Simulation summary

α-zinc borate phosphate by r2SCAN meta-GGA -> unit cell volume 525.6 Å³, number of atoms in the cell 48
TaPtTe3 (P3) by r²SCAN+rVV10 -> unit cell volume 2078 Å³, number of atoms in the cell 80
Rb2SrSn2Se4 (C2/m) by r2SCAN meta-GGA -> unit cell volume 600.9 Å³, number of formula units Z 2
thallium antimony disulfide (R-3m, rhombohedral) by vdW-DF-cx -> unit cell volume (hexagonal axes) 302.3 Å³, number of formula units Z 3